Computed values

Crystal; Symmetry; System; Method; Remark; Result
Hf4Al3; P6/mmm; -; r²SCAN; -; calculated Eg (with SOC) 0.00 eV
AlGaN2(10-10) with a LaIr2 overlayer; -; -; r²SCAN; -; interface energy 1.14 J/m2
CaMgSe2; R-3m; Ca-site Pr; r²SCAN with HSE06 band edges; further charges may be stable; "zero-phonon line energy E_ZPL for capture of a hole by the defect with charge 0 2.77 eV; reorganization energy for hole capture by the q = 0 defect 0.35 eV; ⟨ħω⟩ (h⁺ capture, initial q = 0) 27 meV; lower-bound Huang-Rhys factor for capture of a hole by the defect with charge 0 12.9; classical barrier ΔEb for non-radiative hole capture in the 0 charge state 4.16 eV; Eem (radiative h⁺ capture, initial charge 0) 2.41 eV"
protoenstatite (MgSiO3); -; -; r²SCAN; -; "mean force-constant self-term for Mg 171 N/m; mean force-constant self-term for Si 756 N/m; mean force-constant self-term for O 341 N/m"
Cd5S3SeTe(010) surface; Imm2; 6.4 Å thick film; r²SCAN+D3(BJ)-ATM; -; conduction band minimum below the vacuum level 3.98 eV
RuSb4; C2/c; -; r²SCAN+rVV10; -; "Im ε_inter at ħω = 0.5 eV 1.7; Im ε_inter at ħω = 0.75 eV 5.1; Im ε_inter at ħω = 1 eV 10; Im ε_inter at ħω = 1.25 eV 16; Im ε_inter at ħω = 1.5 eV 18; Im ε_inter at ħω = 2 eV 21"
Sc4Co2Pd; R-3m; -; r²SCAN; -; "Fermi-level DOS projected onto Sc 3d orbitals (per eV per Sc atom) 0.47; Fermi-level DOS projected onto Co 3d orbitals (per eV per Co atom) 0.22; Fermi-level DOS projected onto Pd 4d orbitals (per eV per Pd atom) 0.052"
Zn2SnGeBi4; I-4; -; PBEsol; -; min. optical phonon freq. at Γ (imag. as negative) 25.29 cm⁻¹